{"formula": "Nb14S5", "sg": "Pnma, orthorhombic", "case": "neutral V_Nb defect, Wyckoff position 4c at (0.3, 0.25, 0.53), Nb-rich limit", "xc": "r²SCAN", "unrelaxed formation energy E_f [eV]": 0.84, "change in total magnetic moment [μ_B]": 0.0}
{"formula": "ZnGeAsP", "sg": "Cc, monoclinic", "case": "conduction electrons", "xc": "HSE06 with spin–orbit coupling", "maximum power factor divided by relaxation time at 300 K with a Seebeck coefficient magnitude of at least 100 μV/K [×10¹⁰ W/(m K² s)]": 21}
{"formula": "Li2PbSnCl6", "sg": "R3, rhombohedral", "xc": "r²SCAN shifted to the HSE06 gap with spin–orbit coupling", "refractive index extrapolated to infinite wavelength": 2.01, "high-frequency dielectric constant ε∞": 4.06, "refractive index at 589 nm": 2.09, "double refraction at long wavelengths": 0.027, "Δn at 589 nm": 0.034, "Abbe no.": 19}
{"formula": "monazite-type lead chromate", "xc": "vdW-DF2", "elastic tensor component C33 [GPa]": 69.9, "elastic tensor component C44 [GPa]": 23.4, "elastic tensor component C66 [GPa]": 15.2}
{"formula": "Hf5Pb3", "sg": "P63/mcm, hexagonal", "xc": "r²SCAN", "magnetic moment per atom [Bohr magnetons per atom]": 0.0}
{"formula": "alpha-tin(II) fluoride", "sg": "C2/c, monoclinic", "xc": "r²SCAN", "⟨q_Bader⟩(Sn) [e]": 1.60, "⟨q_Bader⟩(F) [e]": -0.80}
{"formula": "Y3Ta2N5O2", "sg": "I4/mmm, tetragonal", "xc": "rMS-RPBEl", "mean atomic volume [Å3/atom]": 13}
{"formula": "Sm3FeGaS7", "sg": "P63, hexagonal", "xc": "HSE", "remark": "4f levels left out", "calculated energy band gap [eV]": 2.5}
{"formula": "ordered Ba0.5Sr0.5Al", "sg": "Cmcm, orthorhombic", "case": "(110)-oriented surface, 8.8 Å thick film", "xc": "HSE", "density of electronic states g(E) within roughly 0.2 eV on either side of the Fermi level [states/eV per atom]": 0.788}
{"formula": "ZrTe0.75Se2.25", "sg": "P21/m, monoclinic", "case": "disordered solid solution", "xc": "HSE", "band gap from the valence band maximum to the conduction band edge near k = (0.5, 0, −0.4) [eV]": 0.67, "band gap from the valence band maximum to the conduction band edge near k = (0.49, 0.31, −0.32) [eV]": 0.77, "gap from the valence-band maximum to the conduction-band edge at zone-boundary k = (0.5, 0.5, 0) [eV]": 0.88, "gap from the valence-band maximum to the conduction-band edge at zone-boundary k = (0, 0, 0.5) [eV]": 0.92, "band gap from the valence band maximum to the conduction band edge near k = (0.11, 0, −0.3) [eV]": 1.00}
{"formula": "U2PtC2", "sg": "I4/mmm, tetragonal", "case": "(001)-oriented surface, Pt-terminated, with U beneath and, on the other side, U-terminated, with C beneath", "xc": "r²SCAN", "averaged surface energy E_surf [J/m²]": 2.01, "mean direction-averaged surface stress (tensile positive) [N/m]": 2.9}
{"formula": "NiSbAs", "sg": "Pmn21", "xc": "r²SCAN+rVV10", "mean atomic volume [Å3/atom]": 18}
{"formula": "Ir2S3 (iridium sesquisulfide)", "sg": "Pbcn, orthorhombic", "case": "temperature: 300 K", "xc": "r²SCAN", "upper cut-off frequency enclosing 50% of the integrated spectral thermal conductivity κ(ω) for 100 nm grains [cm^-1]": 95, "upper cut-off frequency enclosing 90% of the integrated spectral thermal conductivity κ(ω) for 100 nm grains [cm^-1]": 151}
{"formula": "Rb4InHfZr2SbO12", "sg": "P3m1, trigonal", "xc": "r²SCAN", "hydrogenic donor binding energy [meV]": 61.4, "effective donor Bohr radius aD [Å]": 7.5, "static dielectric constant for point-charge screening": 14.9}
{"formula": "K2MgPt2O6", "sg": "C2/m", "xc": "r²SCAN", "mh* (5° from a) [m0]": 1.2, "hole mass along the b-axis [m0]": 2.9, "valence-band hole effective mass at an angle of 5° to the reciprocal axis c* [m0]": 12}
{"formula": "Sr2Mn2O5", "sg": "Pbam, orthorhombic", "case": "(010)-oriented surface, O-terminated, with Sr beneath", "xc": "r²SCAN+U", "mean in-plane tensile surface stress [N/m]": -0.6}